Calculated properties

According to r²SCAN+U, Fr2I6Pu (Fm-3m, No. 225) has a conventional cell volume of 1767 Å³, a number of atoms in the cell of 36 and a volume per atom of 49.07 Å³.
According to HSE06, HfN4VZr2 (P2/m, No. 10) has a unit-cell volume of 90.41 Å³ and a number of formula units Z of 1.
According to r²SCAN+rVV10, Mo2RuNi (P4/mmm) has a volume of the unit cell (4 atoms) of 54.41 Å³ and a volume per atom of 13.60 Å³.
According to HSE06, O5PbSiTi (C2/c, No. 15) has a volume of the conventional unit cell (Z = 4) of 396.8 Å³.